monoclinic TiGeO$_4$ [C2/m, No. 12] was studied in rigid-ion Morse (force field), where its volume of the unit cell (Z = 4) equals 258.9 Å³.
Within r2SCAN+rVV10, rhombohedral PbBi$_2$S$_4$ [R-3m, No. 166] is found to have a volume of the unit cell (hexagonal axes) of 548.9 Å³ and a number of atoms in the cell of 21.
Within PBE+D3(BJ), BiSbTe3 [Cm] is found to have a volume of the unit cell (20 atoms) of 635.2 Å³ and a volume per atom of 31.76 Å³.
Within LDA, rhombohedral InGa$_5$P$_6$ [R3, No. 146] is found to have a volume of the unit cell (hexagonal axes, Z = 3) of 737.9 Å³.
Within SevenNet-0 (machine-learned potential), monoclinic AlGaPAs [Cm, No. 8] is found to have a volume of the unit cell of 533.3 Å³, a number of formula units Z of 6 and a volume per atom of 22.22 Å³.
Cd2Sn2As3P [C2] was studied in PET-OMAD-S (machine-learned potential), where its volume of the unit cell (16 atoms) equals 435.2 Å³ and its volume per atom equals 27.20 Å³.
HfMn [Pm-3m] was studied in r²SCAN, where its volume of the unit cell equals 35.68 Å³, its number of atoms in the cell equals 2 and its volume per atom equals 17.84 Å³.
hexagonal calcium telluride [P6$_3$/mmc, No. 194] was studied in r2SCAN+rVV10, where its volume of the unit cell equals 129.2 Å³, its number of atoms in the cell equals 4 and its volume per atom equals 32.30 Å³.
orthorhombic V$_3$O$_4$ [Fdd2, No. 43] was studied in r2SCANh, where its volume of the unit cell (56 atoms) equals 565.6 Å³ and its volume per atom equals 10.10 Å³.
tetragonal CdAu$_2$SnS$_4$ [P-42c, No. 112] was studied in r²SCAN, where its volume of the unit cell equals 410.6 Å³, its number of formula units Z equals 2 and its volume per atom equals 25.66 Å³.
Within r²SCAN, orthorhombic MgNiGe$_3$ [Cmmm, No. 65] is found to have a volume of the unit cell of 344.8 Å³ and a number of atoms in the cell of 20.
Within r²SCAN, tetragonal Ga$_4$Al$_2$Sb$_3$As$_3$ [P-4m2, No. 115] is found to have a volume of the unit cell (Z = 1) of 310.1 Å³ and a volume per atom of 25.84 Å³.
rhombohedral BeGeSb$_2$ [R3m, No. 160] was studied in PBE, where its volume of the unit cell (hexagonal axes) equals 312.7 Å³ and its number of formula units Z equals 3.
Ag2AsOF5 [Imm2] was studied in HSE06, where its volume of the unit cell (18 atoms) equals 322.8 Å³.
orthorhombic NbTi$_3$Si$_4$ [Pmmm, No. 47] was studied in LDA, where its volume of the unit cell equals 113.8 Å³ and its number of atoms in the cell equals 8.
Within r²SCAN, Cu2Be2GeO5 [Cc] is found to have a volume of the unit cell of 1629 Å³ and a number of atoms in the cell of 160.
Within HISS, orthorhombic ZnPb$_3$S$_2$Se$_2$ [Pmm2, No. 25] is found to have a volume of the unit cell (8 atoms) of 209.6 Å³.
rhombohedral InAlCdO$_4$ [R3m, No. 160] was studied in SevenNet-l3i5 (machine-learned potential), where its volume of the unit cell (hexagonal axes, 21 atoms) equals 267.2 Å³ and its volume per atom equals 12.73 Å³.
Within AM05, rhombohedral Ta$_5$Mo$_3$ [R32, No. 155] is found to have a volume of the unit cell (hexagonal axes) of 408.9 Å³, a number of formula units Z of 3 and a volume per atom of 17.04 Å³.
rhombohedral rubidium germanium chloride [R-3, No. 148] was studied in r²SCAN (remark: doubtful: two programs disagree under PBEsol), where its volume of the unit cell (hexagonal axes, 30 atoms) equals 1111 Å³ and its volume per atom equals 37.02 Å³.
Within BEEF-vdW, K2ReH9 [P-62m] is found to have a volume of the unit cell (36 atoms) of 454.7 Å³.
trigonal ordered Mg$_{0.2}$Cd$_{0.8}$O [P3m1, No. 156] was studied in r²SCAN, where its volume of the unit cell (20 atoms) equals 308.2 Å³ and its volume per atom equals 15.41 Å³.
cubic NaMgSb [F-43m, No. 216] was studied in BEEF-vdW, where its volume of the unit cell (Z = 4) equals 345.9 Å³ and its volume per atom equals 28.82 Å³.
Within PBEsol, tetragonal Pt$_2$PdZn$_4$ [I4/mmm, No. 139] is found to have a volume of the unit cell of 213.3 Å³ and a number of atoms in the cell of 14.
ZnAlAsTe [R3m] was studied in r2SCAN+rVV10, where its volume of the unit cell (hexagonal axes) equals 302.8 Å³ and its number of atoms in the cell equals 12.
monoclinic BiSbF [P2$_1$/c, No. 14] was studied in r2SCAN+rVV10, where its volume of the unit cell (36 atoms) equals 900.0 Å³.
Within PBEsol, orthorhombic Ta$_2$Pd$_2$GeSi [Pmc2$_1$, No. 26] is found to have a volume of the unit cell (12 atoms) of 181.4 Å³.
orthorhombic iridium monoboride [Cmcm, No. 63] was studied in r²SCAN, where its volume of the unit cell equals 83.11 Å³ and its number of atoms in the cell equals 8.
Within PBEsol, trigonal Zn$_6$S$_5$Se [P3m1, No. 156] is found to have a volume of the unit cell (Z = 1) of 236.9 Å³.
monoclinic HfTi$_2$MoN$_4$ [P2/m, No. 10] was studied in PBEsol, where its volume of the unit cell (Z = 2) equals 159.7 Å³.
Within revPBE, cubic AlV$_4$S$_8$ [F-43m, No. 216] is found to have a volume of the unit cell of 941.2 Å³ and a number of atoms in the cell of 52.
Within r²SCAN, delafossite silver indium oxide is found to have a volume of the unit cell (hexagonal axes) of 177.7 Å³ and a number of formula units Z of 3.